First-principles data

HfPd5Au6 intermetallic (space group #71) / r²SCAN / N_5d(EF) of Hf in states/(eV·Hf atom) 0.62 / N_4d(EF) of Pd in states/(eV·Pd atom) 0.32 / N_5d(EF) of Au in states/(eV·Au atom) 0.12
Ti3Au2N2 (space group R-3m) / r²SCAN / shear elastic modulus 79 GPa / elastic modulus (E) 208 GPa
Y2Si2O7 (100) (space group #62), 2 O termination above Si / r²SCAN / energy of occupied surface states above the valence band maximum 0.83 eV / onset of empty surface states below the bulk CB edge 0.20 eV / isotropic surface stress f (tensile positive) 1.4 N/m
chalcopyrite CuBS2 (110)/tetragonal LaCuOS (001) heterojunction / r²SCAN+rVV10 with HSE06 band edges / valence band step from the substrate to the film -0.60 eV / conduction band step from the substrate to the film -0.72 eV
Sc2Pt2Sn (space group C2/c) / r²SCAN / resistivity × MFP, worst axis 38.3 ×10⁻¹⁶ Ω m²
α-Al2O3 (space group R-3c), C on Al's site next to Ca on Al's site / PBE0 (remark: C_Al–Ca_Al(-4) has rearranged away from the named sites; the host may rearrange around C_Al–Ca_Al(-4); C_Al–Ca_Al(-4) may not be converged; the host may rearrange around C_Al(-3)) / binding energy (C_Al′′′ + Ca_Al′ → (C_Al-Ca_Al)′′′′, positive if bound) -0.90 eV
tantalum chromium silicide (Ta2Cr3Si) (space group #194), (21-30)-oriented surface, without spin polarization / r²SCAN+rVV10 / γ_surf 3.78 J/m^2
Ti5RhIr4 intermetallic (space group #123) / r²SCAN / theoretical energy gap 0.00 eV